Formula & Space group & Case & Functional & Result & observed \\
\hline
cubic indium arsenide & F-43m & C substituting for As, in the growth that favours it most & r2SCAN+rVV10 with HSE06 band edges & formation energy at the VBM for charge state 0 2.86 eV; formation energy at the VBM for charge state -1 2.88 eV & - \\
Au7 In3 Pd8 & Cmmm & - & r2SCAN+rVV10 & magnetization M 0.00 μ_B/atom & - \\
In6 O8 Ta1 V1 & Pmm2 & - & r2SCAN & electron effective mass m* 0.86 m₀ & - \\
In1 Pt1 Tb1 & P-62m & - & r2SCAN & volume 21.7 Å^3/atom & - \\
Zr2Nb3W & R-3m & - & r2SCAN & Zr 4d orbital occupancy per atom 2.9; Zr 4d-band center vs. EF (occupied states) -1.11 eV; Nb 4d orbital occupancy per atom 4.3; Nb 4d-band center vs. EF (occupied states) -1.55 eV; W 5d orbital occupancy per atom 5.0; W 5d-band center vs. EF (occupied states) -1.62 eV & - \\
Ba3 In2 Si3 & Cmcm & - & r2SCAN & shear modulus μ 21.9 GPa; elastic modulus 53.9 GPa; transverse contraction ratio 0.23; crystallographic density Dx 4.98 g/cm³; inverse volume compressibility 32.7 GPa; A^U 0.80 & - \\
C14H8Br2 & P21 & - & r2SCAN+rVV10 & energy above the convex hull 154 meV per atom; E_coh per atom 5.37 eV/atom; crystallographic density Dx 2.08 g/cm³ & - \\
Nb1 O6 Te1 Tl1 & Ima2 & - & r2SCAN shifted to the HSE06 gap & RI at 589 nm (along a) 2.06; b-axis refractive index at 589 nm 2.08; refractive index along the c axis at 589 nm 2.14 & - \\
Bi3 Fe3 O12 Sr1 Ti1 & R3 & - & r2SCAN & enthalpy of formation -1.93 eV/atom & - \\
La2MgWO6 & P-1 & - & r2SCAN+U & single-crystal elastic constant C44 74.6 GPa; single-crystal elastic constant C55 37.0 GPa; single-crystal elastic constant C66 52.2 GPa; single-crystal elastic constant C14 -26.6 GPa; single-crystal elastic constant C15 22.6 GPa; single-crystal elastic constant C16 -7.0 GPa & - \\
Ca1 Ni4 P2 Sb1 & P4/mmm & - & r2SCAN & single-crystal elastic constant C11 202 GPa; single-crystal elastic constant C12 60.8 GPa; single-crystal elastic constant C13 108 GPa; single-crystal elastic constant C33 142 GPa; single-crystal elastic constant C44 73.8 GPa; single-crystal elastic constant C66 27.9 GPa & - \\
Al1 Be1 Ga1 Se4 & I-4 & +1.6% biaxial strain in the (001) plane, other dimensions held & PBEsol & theoretical lowest direct bandgap 1.637 eV & - \\
scheelite-type strontium molybdate(101) surface & I41/a & terminated by Sr over O & r2SCAN & perpendicular relaxation of the outermost strontium atoms away from the slab's central plane -0.28 Å & - \\
CaRhBi2 & P4/nmm & (001) surface & r2SCAN & surface energy per unit area 0.59 J/m2 & - \\
CaTa2O6 (calcium metatantalate) & Pbcn & - & HSE06 & theoretical Eg (direct) 6.08 eV; theoretical band gap including spin-orbit coupling 5.98 eV & CaTa2O6 (phase not stated): band gap = 4.0 eV \\
α-BaZn2As2 & Pnma & As-on-Zn antisite defect, site 4c at 0.05 0.25 0.62, in the growth that favours it most & r2SCAN with HSE06 band edges & energy of defect formation with the Fermi level at the gap centre 1.60 eV & - \\